DFT results

DFT-r2SCAN run on monoclinic Y2AuSi2 [C2/m, monoclinic] finished: nearest neighbours (Si–Si) = 2.43 Å, nearest neighbours (Au–Si) = 2.53 Å, nearest neighbours (Y–Si) = 2.97 Å
r2SCAN shifted to the HSE06 gap run on monoclinic SrBO2(OH) [P21/c, monoclinic] finished: onset of direct absorption at 1 per μm = 6.88 eV, calculated onset above band gap = 0.66 eV, onset of direct absorption at 10 per μm = 7.78 eV, direct absorption at 589 nm = 0.00 per μm, efficiency of an ideal solar cell 0.5 μm thick by direct absorption = 0.0 %
MS-PBEl run on tetragonal Hf2RuRh [P4/mmm, tetragonal], (2+2) SL finished: density of states within about 0.4 eV of the Fermi level = 0.653 states/eV per atom
DFT-r2SCAN run on tetragonal FeRh3 [I4/mmm, tetragonal] finished: plasma frequency = 3.78 eV, rms Fermi velocity = 2.99 ×10⁵ m/s, resistivity times mean free path = 11.6 ×10⁻¹⁶ Ω m², lowest plasma frequency = 2.50 eV, highest plasma frequency = 4.28 eV, resistivity times mean free path along best axis = 9.35 ×10⁻¹⁶ Ω m²
r2SCAN+rVV10 run on orthorhombic Ba6Ag2Al [Fmmm, orthorhombic] finished: density = 4.53 g/cm³
DFT-r2SCAN run on Zr2Ni7 [C2/m] finished: elastic constant (C46) = 13.8 GPa
DFT-r2SCAN run on Ba3PtAu [C2/m] finished: resistivity times mean free path along worst axis = 33.0 ×10⁻¹⁶ Ω m²
DFT-r2SCAN run on trigonal NaPtIO6 [P-31c, trigonal] finished: electron mass (in the ab plane) = 2.3 m_e, electron mass (along c) = 7.2 m_e